We ran r2SCAN+rVV10 on C₇H₆N₄Zn in C2/c and found that its elastic modulus c11 is 53.7 GPa, its elastic modulus c12 is 24.3 GPa, its elastic modulus c13 is 20.0 GPa, its elastic modulus c22 is 21.9 GPa, its elastic modulus c23 is 11.5 GPa and its elastic modulus c33 is 21.2 GPa.
We ran r2SCAN on In₃RhSc₃Ge₂ in P6̄2m and found that its elastic modulus c11 is 166 GPa, its elastic modulus c12 is 64.9 GPa, its elastic modulus c13 is 66.2 GPa, its elastic modulus c33 is 154 GPa and its elastic modulus c44 is 69.1 GPa.